Q: What does r²SCAN with HSE06 band edges give for a PdIn/ZnTe(001) Schottky junction (remark: this method failed a lab check: a barrier's change between two contacts on one III–V crystal; this method failed a lab check: a barrier's change between two nitrides or other such compounds on Si or Ge)?
A: The electron injection barrier is 1.27 eV and the hole injection barrier is 0.69 eV.

Q: What does HSE06 give for a Cl dopant on a Se site (Cl_Se) in 2H-WSe2?
A: The donor level (+/0) above E_v is 1.23 eV and the donor level (+/0) below E_c is 0.29 eV.

Task: estimate the r²SCAN+U+rVV10 result for CuSeO4·5H2O (P-1).
Answer: width of the fully spin-polarized energy window below the VBM 0.30 eV and fully spin-polarised energy range at the bottom of the conduction band 1.38 eV

Q: What does r²SCAN + SOC give for hole transport in monoclinic BaIn2O4 (P21/c, No. 14)?
A: The Seebeck coefficient at 300 K and a carrier concentration of 1e+18 cm⁻³ is 663 μV K⁻¹, the Seebeck coefficient at 300 K and a carrier concentration of 1e+19 cm⁻³ is 464 μV K⁻¹, the Seebeck coefficient at 300 K and a carrier concentration of 1e+20 cm⁻³ is 263 μV K⁻¹ and the Seebeck coefficient at 300 K and a carrier concentration of 1e+21 cm⁻³ is 46 μV K⁻¹.

Task: estimate the r²SCAN result for orthorhombic Mg3Pt2Ag (Cmmm, No. 65) (remark: elastically unstable).
Answer: stiffness coefficient c11 199 GPa, stiffness coefficient c12 43.7 GPa, stiffness coefficient c13 78.0 GPa, stiffness coefficient c22 175 GPa, stiffness coefficient c23 81.5 GPa and stiffness coefficient c33 190 GPa

Q: What does r²SCAN+U give for monoclinic Rb7Na4PbCe4F24 (P2, No. 3)?
A: The B_0 is 37 GPa.

Q: What does r²SCAN give for BeCdSi2P4 (I-4) (remark: signs depend on the cell's orientation)?
A: The ionic contribution to the Pockels coefficient r63 is -0.13 pm/V, the ionic contribution to the Pockels coefficient r41 is -0.12 pm/V, the ionic contribution to the Pockels coefficient r51 is -0.01 pm/V and the ionic contribution to the Pockels coefficient r13 is -0.04 pm/V.

Task: estimate the r²SCAN+rVV10 result for tetragonal MgAs2 (I4122, No. 98).
Answer: CBM effective mass 0.15 m₀

Q: What does HSE06 give for zinc-blende SiGe (under uniaxial strain of +2.4% in the [001] direction)?
A: The lowest optical phonon frequency at Γ (imaginary shown as negative) is 416.4 1/cm.

Q: What does r²SCAN+rVV10 give for monoclinic Ba2GaTe4 (P21/m, No. 11)?
A: The shortest Ga–Te bond length is 2.58 angstrom and the shortest Ba–Te bond length is 3.48 angstrom.

Task: estimate the r²SCAN result for tetragonal MgZr2Pt (P4mm, No. 99).
Answer: bandwidth of hyperbolic dispersion 0.00 eV and average imaginary part of the interband relative permittivity (800–2500 nm) 38

Q: What does r²SCAN give for PtAu2Sn4 (C2/m)?
A: The reflectivity for light of wavelength 450 nm is 68 %, the reflectivity for light of wavelength 550 nm is 66 %, the reflectivity for light of wavelength 633 nm is 65 % and the reflectivity for light of wavelength 650 nm is 65 %.

Q: What does r²SCAN+rVV10 give for CoAl(110) bonded to B-terminated HfB2(0001)?
A: The interfacial work of separation is 4.53 J m⁻², the work of adhesion W_ad (at most 2γ_metal) is 4.53 J m⁻², the contact angle is 46 ° and the vertical distance across the interface is 1.86 angstrom.

Q: What does r²SCAN give for monoclinic Rb2ThRe2N6 (C2/m, No. 12)?
A: The CBM effective mass is 0.84 m₀.

Task: estimate the HSE06 result for a Si dopant on a Sn site (Si_Sn) in a-Sn33.33O66.67 (at.%) (averaged over sites) (remark: this method missed its lab check; a learned potential made the glass; only 1 of 6 sites gave a value).
Answer: vertical transition level (0 → +1) relative to the valence band maximum -0.05 eV and vertical charge transition level below the CBM, charge 0 to +1 2.42 eV

Task: estimate the r²SCAN result for La5ScAg6 (Immm).
Answer: heat of formation -0.24 eV atom⁻¹

Q: What does r²SCAN+rVV10 give for WN(10-12) [P-6m2] grown on SrTiO3(100) [Pm-3m]?
A: The minimum distance across the interface d_min is 1.95 angstrom and the interfacial dipole is 0.35 eV.

Task: estimate the r²SCAN+rVV10 with HSE06 band edges result for I4/mcm W5Si3(110) on Pbcm CaNb2O4(011) (remark: this method failed a lab check: a barrier's change between two metals on one substrate).
Answer: electron injection barrier 1.69 eV and hole injection barrier 0.403 eV

Task: estimate the HSE06 result for an In–Cu defect pair (In_Hf–Cu_i) in monoclinic HfO2 (P21/c, No. 14) (remark: shallow levels aren't counted).
Answer: maximum stable defect charge q 2 e

Q: What does r²SCAN+rVV10 give for P42/nmc HfO2(100) on P3121 BeF2(10-10)?
A: The minimum distance across the interface d_min is 1.55 angstrom.

Task: estimate the PBEsol result for orthorhombic BaInZn2Ge (Imm2, No. 44).
Answer: lowest optical phonon frequency at Γ (imaginary shown as negative) 63.67 1/cm, electron-phonon coupling strength λ 0.368 and conduction-electron mean free path at 300 K 9.721 nm

Task: estimate the r²SCAN+rVV10 result for La2AgAlTe5 (Cmc21).
Answer: RMS atomic displacement (Al, a axis, 298 K) 0.103 angstrom, root mean square displacement (RMSD) of Al along the crystallographic b axis at 298 K 0.131 angstrom, rms vibrational amplitude of aluminum in the c direction at 298 K 0.104 angstrom, RMS atomic displacement (Te, a axis, 298 K) 0.111 angstrom, root mean square displacement (RMSD) of Te along the crystallographic b axis at 298 K 0.114 angstrom and rms vibrational amplitude of tellurium in the c direction at 298 K 0.108 angstrom

Task: estimate the r²SCAN result for tetragonal GdTeCl (P4/nmm, No. 129).
Answer: B_0 65 GPa

Task: estimate the r²SCAN result for tetragonal Ru2HfAl (P4/mmm, No. 123).
Answer: color coordinate L* 73, a* (CIELAB colour) -2, b* coordinate in CIELAB colour space -4 and chroma (C*_ab) 4

Q: What does HSE06 give for Zr on Dy's site in Dy3AgGeS7 (P63) (remark: 4f levels left out)?
A: The donor level (+/0) above E_v is 2.02 eV and the donor level (+/0) below E_c is 0.91 eV.

Task: estimate the r²SCAN+U+rVV10 shifted to the HSE06 gap result for orthorhombic TlMo2O2Cl7 (Pmmn, No. 59).
Answer: static refractive index n(0) 2.09, high-frequency dielectric constant ε_∞ 4.37, optical constant n at 589 nm 2.20, Δn(λ → ∞) 0.096, double refraction for 589 nm light 0.120 and absorption threshold for vertical transitions at α = 1 μm⁻¹ 2.81 eV

Task: estimate the r²SCAN result for the (100) facet of monoclinic NaCaNi2Ti8N12 (C2/m, No. 12).
Answer: surface energy 1.11 J m⁻²

Q: What does r²SCAN give for hexagonal LaRh2Cu3 (P6/mmm, No. 191)?
A: The heat of formation is -0.29 eV atom⁻¹.

Q: What does r²SCAN give for cubic Y3ScO (Pm-3m, No. 221)?
A: The volume per atom is 23.5 Å³ per atom.

Task: estimate the r²SCAN result for monoclinic CsNbO3 (P21/c, No. 14).
Answer: r2SCAN electronic dielectric constant 3.39

Task: estimate the r²SCAN+rVV10 result for FrK5Cl6 (C2/m).
Answer: average net Bader charge per Fr atom 0.85 e, average net Bader charge per K atom 0.85 e and average net Bader charge per Cl atom -0.85 e

Task: estimate the r²SCAN result for TiPd2Pt (Cmcm).
Answer: ε′(633 nm) 5.9 and imaginary relative permittivity (2nk) at 633 nm 42